Simulation summary

1. BiGaO3 (Cm, No. 8): HSE06 hybrid DFT computed Eg^dir 4.09 eV
2. Ba3GeO (Pnma, No. 62): r2SCAN+rVV10 DOS effective mass md* of the conduction band 0.52 mₑ, effective density of states at the conduction band edge at 300 K 9.3e+18 cm⁻³, spacing of the two lowest CBs 0.10 eV, hole effective mass 0.64 mₑ, hole density-of-states effective mass 1.8 mₑ, Nv at 300 K 6e+19 cm⁻³
3. KTh2(AsO4)3 (C2/c, No. 15): r2SCAN meta-GGA volume 14.6 Å^3/atom
4. Ni2Cu (C2/c, No. 15): GGA-PBEsol lattice constant a 7.403 angstrom, b-axis length 4.279 angstrom, cell parameter along the c axis 4.708 angstrom, density ρ 9.378 g cm⁻³, mean nearest-neighbour (NN) spacing 2.453 angstrom, lattice parameter β (conventional cell) 120.8 degrees